First-principles data

HfIrCuIn (space group F-43m) by r2SCAN meta-GGA → unit cell volume (16 atoms) 266.8 Å³
Al8N7As (space group Fmm2) by DFT (PBEsol) → volume of the unit cell 742.8 Å³, number of atoms in the cell 64